Calculated properties

[hybrid DFT (HSE06)] K₄AuHCl₂ (#10): cell volume = 259.5 Å³, number of atoms in the cell = 8
[PET-OMAD-S (machine-learned potential)] In4PAs3 (P-43m): cell volume = 220.1 Å³, number of formula units Z = 1, volume per atom = 27.52 Å³
[DFT (r2SCAN)] fluorite-type TmH₂: cell volume (Z = 4) = 129.6 Å³, volume per atom = 10.80 Å³
[hybrid DFT (HSE06)] Li3TaSe4 (P-43m): cell volume = 248.4 Å³, number of formula units Z = 1, volume per atom = 31.06 Å³